Ca3Cu2O5 (Immm) by r²SCAN+U => MFP above which phonons contribute half of κL at 300 K from the Boltzmann transport equation with r²SCAN+U 10.5 nm, four-phonon contribution to the total scattering rate of heat-carrying phonons at 300 K (BTE, r2SCAN+U) 11.4 %